MnCrIr6Si8 (R3); DFT (PBEsol); cell volume V (hexagonal axes, 48 atoms) 622.0 Å³